{"formula": "BaO₆SrTiZr", "sg": "Pmm2", "xc": "SevenNet-0 (machine-learned potential)", "volume of the unit cell [Å³]": 141.2, "number of formula units Z": 1}
{"formula": "tetragonal BaO₃Ti", "xc": "MACE-MPA-0+D3(BJ) (machine-learned potential)", "volume of the conventional unit cell [Å³]": 65.19, "number of atoms in the cell": 5}